First-principles data

We ran PBE, from the Fermi surface on Zr3Ga (space group I-4) and found that its average Drude plasma frequency is 1.12 eV.
We ran r2SCAN, from the Fermi surface on D022 Ni3Ta and found that its average Drude plasma frequency is 4.34 eV.